Hg4 Rh1 [Im$\bar{3}$m, #229] by PBEsol with the coupling to phonons -> electronic specific heat coefficient γ 10.88 mJ/(mol K²)